DFT results

monoclinic BrI5Nb (Cm, #8) | r2SCAN+rVV10 | Fermi-level density of states g(E_F) in the presence of SOC 0.09 per eV per atom